Computed values

With GGA-PBEsol, we obtain for intermetallic Ag5Cu4 in P31m, No. 157 a bulk modulus of 134 GPa.